Calculated properties

formula & symmetry & case & theory & remark & result \\
\hline
tetragonal Sr2NiCu3As4 & P-4m2 & - & DFT (r2SCAN) & - & ρ × λ (worst axis) 33.8 ×10⁻¹⁶ Ω m² \\
orthorhombic LiCaAs & Pnma & 600 K & DFT (r2SCAN) & - & ω at 50% κ_ph accumulation 75 cm⁻¹; ω at 90% κ_ph accumulation 133 cm⁻¹ \\
tetragonal CdZrZn2 & P4/mmm & constrained to the MgZrZn2 lattice & hybrid DFT (HSE06) & - & lowest zone-centre optic mode frequency (negative when imaginary) 94.76 cm⁻¹ \\
La4RuSe2S & P2/m & - & r²SCAN+rVV10 & - & Se 4p electron count per atom (filled states) 4.5; centre of gravity of the occupied Se 4p states with respect to the Fermi energy -4.01 eV; S 3p electron count per atom (filled states) 4.6; centre of gravity of the occupied S 3p states with respect to the Fermi energy -4.52 eV \\
trigonal MgZnSnF6 & P312 & holes in the valence band & r²SCAN+SOC & - & Seebeck coefficient α for a doping density of 1e+18/cm³ at 300 K 579 uV/K; Seebeck coefficient α for a doping density of 1e+19/cm³ at 300 K 382 uV/K; Seebeck coefficient α for a doping density of 1e+20/cm³ at 300 K 194 uV/K; Seebeck coefficient α for a doping density of 1e+21/cm³ at 300 K 65 uV/K \\
film of B1 ErAs(100) on cubic PbS(100) & - & - & r²SCAN+rVV10 & - & minimum distance across the interface d_min 2.71 Å \\
orthorhombic Ba2MnP2 & Ibam & - & r²SCAN+SOC & - & magnetocrystalline anisotropy coefficient 0.019 MJ/m³; magnetic anisotropy ΔE 0.016 meV per magnetic atom \\
Li3Hg2In3Se8 & P-4 & - & hybrid DFT (HSE06) & - & VRH shear modulus G 15.44 GPa; Hill Young's modulus E_H 40.66 GPa; elastic constant C11 48.09 GPa; elastic constant C12 29.15 GPa; elastic constant C13 32.04 GPa; elastic constant C33 51.54 GPa \\
monoclinic Al7BN8 & Cm & antimony dopant on an aluminum site, site 4b, x/a = 0.34, y/b = 0.24, z/c = 0.17 & r²SCAN with HSE06 band edges & - & number of unpaired electrons in the +2 charge state 0.00; number of unpaired electrons in the +1 charge state 1; number of unpaired electrons in the 0 charge state 0.00; number of unpaired electrons in the -2 charge state 0.00 \\
CaMgSi & Pnma & - & r²SCAN+rVV10 & - & net magnetization 0.0 μB per atom \\
tetragonal CrNi2Al & P4/mmm & - & DFT (r2SCAN) & - & V/N 12 Å³/atom \\
an amorphous solid of 65.0% SiO2, 5.0% B2O3, 17.6% K2O, 7.5% CaO, 4.9% MgO by moles & - & - & r²SCAN+rVV10 & a learned potential made the glass & optical relative permittivity ε_opt 2.26; static dielectric constant (electronic + ionic) 6.55 \\
hexagonal Zn7Sb & P-6m2 & - & r²SCAN+SOC & - & V/N 17 Å³/atom \\
tetragonal Rb2SCl4Br2 & I4/mmm & - & optPBE-vdW & - & m_e* 0.55 m0 \\
monoclinic TiRh2Al5 & P2/m & - & DFT (r2SCAN) & - & calculated density 5.514 g/cc; avg. NN distance r_NN 2.712 Å; lattice constant a 4.649 Å; b 5.714 Å; unit cell dimension c 4.649 Å; angle β between the conventional lattice vectors a and c 108.6 degrees \\
MgCd2PuO6 & R3 & - & r²SCAN+U & - & V/N 13 Å³/atom \\
ethylene glycol (C2H6O2) & - & - & r²SCAN+rVV10 & - & modulus of rigidity (G) 7.9 GPa; elastic modulus (E) 19.7 GPa; Poisson coefficient 0.25; calculated density 1.40 g/cc; bulk modulus 12.7 GPa; universal anisotropy index (5G_V/G_R + K_V/K_R − 6) 1.2 \\
monoclinic Sr3In2Ga2 & C2/m & - & DFT (r2SCAN) & - & Ga NQCC (absolute value) 17.8 MHz; highest pure quadrupole resonance frequency of gallium 9.24 MHz \\
orthorhombic Cd3S2Se & Pmn2_1 & aluminum dopant on a cadmium site (next to 4 S), 1/12 substitution & hybrid DFT (HSE06) & - & theoretical largest eigenvalue gap in the neighborhood of the Fermi level 1.347 eV; theoretical HOMO-LUMO gap 0.000 eV \\
monoclinic TbBiBr6 & C2 & - & r²SCAN+rVV10 & 4f levels left out & theoretical direct gap E_g^dir 3.96 eV \\
tetragonal AgSiBO4 & I-4 & 600 K & DFT (r2SCAN) & - & median mean free path Λ of thermal energy carriers 2.7 nm; thermal-conductivity-weighted median phonon group velocity 3.2 km/s; median phonon lifetime (heat-carrying modes) 0.90 ps \\
hexagonal La3CoIn & P6_3/mmc & - & DFT (r2SCAN) & - & minimum lanthanum–cobalt bond distance d_min 2.75 Å; minimum lanthanum–indium bond distance d_min 3.50 Å \\
rhombohedral TeSe2 & R-3m & bromine dopant on a selenium site & hybrid DFT (HSE06) & - & E(+/0) - E_VBM 0.41 eV; E_CBM - E(+/0) 0.00 eV \\
Sr2Ir3PdSi4 & P-4m2 & - & DFT (r2SCAN) & - & density of electronic states at ε_F 0.59 per eV per atom \\
amorphous Al62Si38 oxide & - & - & r²SCAN+rVV10 & a learned potential made the glass & constant-volume specific heat (harmonic approximation, 100 K) 0.246 J/(g K); constant-volume specific heat (harmonic approximation, 150 K) 0.410 J/(g K); constant-volume specific heat (harmonic approximation, 200 K) 0.552 J/(g K); constant-volume specific heat (harmonic approximation, 250 K) 0.670 J/(g K); constant-volume specific heat (harmonic approximation, 300 K) 0.767 J/(g K); constant-volume specific heat (harmonic approximation, 400 K) 0.907 J/(g K) \\
tetragonal TiFeIr2 & P4/mmm & - & DFT (r2SCAN) & - & DOS(E_F) (with SOC) 0.67 per eV per atom; E_coh with spin-orbit coupling 6.14 eV per atom \\
tetragonal InGa3P2As2 & P-4m2 & neutral gallium-on-indium antisite defect, 32-atom cell, μ_i = μ_i(pure element) & DFT-LDA & doubtful: it includes the strain energy of another functional's geometry & formation energy E_f -0.2 eV \\
triclinic C13H11Cl2NO2S & P-1 & - & r²SCAN+rVV10 & - & elastic stiffness C11 32.7 GPa; elastic stiffness C12 5.1 GPa; elastic stiffness C13 6.0 GPa; elastic stiffness C22 20.5 GPa; elastic stiffness C23 8.8 GPa; elastic stiffness C33 20.2 GPa \\
tetragonal Mn2Fe3Zn & P4/mmm & - & DFT (r2SCAN) & - & density of electronic states at ε_F 0.45 per eV per atom \\
ScPt7Si2 & I4/mmm & - & DFT (r2SCAN) & - & modulus of rigidity (G) 81.6 GPa; elastic modulus (E) 218 GPa; Poisson coefficient 0.34; calculated density 15.6 g/cc; bulk modulus 223 GPa; universal anisotropy index (5G_V/G_R + K_V/K_R − 6) 0.51 \\
CaO2 & C2/c & Ca vacancy & r²SCAN with HSE06 band edges & further charges may be stable & number of unpaired electrons in the +1 charge state 3; number of unpaired electrons in the 0 charge state 2; number of unpaired electrons in the -1 charge state 1; number of unpaired electrons in the -2 charge state 0.00 \\
triclinic ZnInAlTe2Se2 & P1 & - & r²SCAN+rVV10 & - & In NQCC (absolute value) 31.3 MHz; highest pure quadrupole resonance frequency of indium 5.16 MHz; principal EFG component V_zz at the Al site 0.35 ×10²¹ V/m²; EFG asymmetry parameter η at the Al site 0.66; Al NQCC (absolute value) 1.25 MHz; highest pure quadrupole resonance frequency of aluminum 0.351 MHz \\